Computed values

Task: estimate the r2SCAN result for Ba2MgBi2 (Cmc21).
Answer: unit cell volume (Z = 4) 812.2 Å³

Task: estimate the PBE result for HfZrGe₂Se₈ (C222).
Answer: conventional cell volume (24 atoms) 685.5 Å³ and volume per atom 28.56 Å³

Task: estimate the MACE-MPA-0 (machine-learned potential) result for Li₂Ba₇Sn₂P₁₂O₄₀ (P1̄).
Answer: volume of the unit cell 967.3 Å³ and number of formula units Z 1

Q: What does PBEsol give for ScVN₂ (I4₁/amd)?
A: The volume of the unit cell is 154.9 Å³ and the number of atoms in the cell is 16.